DFT results

Q: What does r2SCAN give for CaIn₅ (Cmmm, No. 65)?
A: The unit cell volume is 312.7 Å³, the number of formula units Z is 2 and the volume per atom is 26.06 Å³.

Task: estimate the r2SCAN result for Cd₃ZnSe₃Te (P3m1, No. 156).
Answer: cell volume 230.7 Å³ and number of atoms in the cell 8

Task: estimate the MACE-MPA-0 (machine-learned potential) result for Sr₆Ir₃ZnCd₂ (Cm, No. 8).
Answer: unit-cell volume (24 atoms) 844.1 Å³

Task: estimate the r²SCAN-L result for Zr₂MoAu (Fm-3m, No. 225).
Answer: volume of the conventional unit cell (16 atoms) 308.3 Å³ and volume per atom 19.27 Å³

Task: estimate the MACE-MPA-0 (machine-learned potential) result for CrB-type VB.
Answer: conventional cell volume (8 atoms) 73.26 Å³

Q: What does r2SCAN give for C15 NpIr₂?
A: The unit cell volume (24 atoms) is 433.7 Å³.

Q: What does r2SCAN give for Li₅Cu₃Re₈O₃₂ (P2/m, No. 10)?
A: The conventional cell volume is 643.7 Å³ and the number of formula units Z is 1.

Q: What does PBE give for ordered GeS₀.₅Se₀.₅ (R-3m, No. 166)?
A: The unit cell volume (hexagonal axes) is 254.7 Å³ and the number of atoms in the cell is 12.

Q: What does r2SCAN give for Cd₄S₂SeTe (Pm, No. 6)?
A: The cell volume V (8 atoms) is 229.3 Å³.

Task: estimate the LDA result for AsPS₄ (I-4, No. 82).
Answer: volume of the unit cell 265.1 Å³ and number of formula units Z 2

Task: estimate the HSE06+D3 result for As₄S₄ (P2₁/c, No. 14).
Answer: unit cell volume 739.8 Å³ and number of atoms in the cell 32

Task: estimate the r2SCAN result for LaIrSb₃ (Pbcm, No. 57).
Answer: conventional cell volume (40 atoms) 1033 Å³ and volume per atom 25.82 Å³

Q: What does r2SCAN give for PbB2ZrSO5 (P1)?
A: The cell volume (Z = 1) is 140.4 Å³ and the volume per atom is 14.04 Å³.

Q: What does SevenNet-l3i5 (machine-learned potential) give for InSeO₃F (P-1, No. 2)?
A: The unit cell volume is 182.6 Å³ and the number of atoms in the cell is 12.

Q: What does r2SCAN give for Li₃TaO₄ (P2/c, No. 13)?
A: The conventional cell volume (Z = 2) is 149.0 Å³.

Task: estimate the PET-MAD-S 1.6 (machine-learned potential) result for KTaF₆ (Fm-3m, No. 225).
Answer: conventional cell volume (32 atoms) 751.6 Å³

Task: estimate the PBE result for MoZr₂VN₄ (P4mm, No. 99).
Answer: cell volume 87.93 Å³, number of atoms in the cell 8 and volume per atom 10.99 Å³

Q: What does PBE give for V₃B₄C (R-3m, No. 166)?
A: The volume of the conventional unit cell (hexagonal axes, 24 atoms) is 195.4 Å³.

Q: What does PBE+U give for Pt₄V₂Nb₂O₁₃ (Imm2, No. 44)?
A: The volume of the conventional unit cell (Z = 2) is 681.7 Å³.

Task: estimate the r2SCAN result for YRu₂P₂ (I4/mmm, No. 139).
Answer: unit-cell volume 155.8 Å³ and number of formula units Z 2

Q: What does r²SCAN+rVV10 give for TaNb3C4 (Pm-3m)?
A: The unit cell volume is 89.28 Å³ and the number of atoms in the cell is 8.

Task: estimate the PET-OMat-S (machine-learned potential) result for Na₂NiCoAs₂ (P-4m2, No. 115).
Answer: cell volume V 108.6 Å³ and number of atoms in the cell 6

Task: estimate the PBE result for CrAsTe (P2₁3, No. 198).
Answer: unit-cell volume (Z = 4) 259.4 Å³ and volume per atom 21.62 Å³

Task: estimate the r2SCAN result for In₃GaSb₂P₂ (Cmm2, No. 35).
Answer: volume of the conventional unit cell 458.7 Å³ and number of formula units Z 2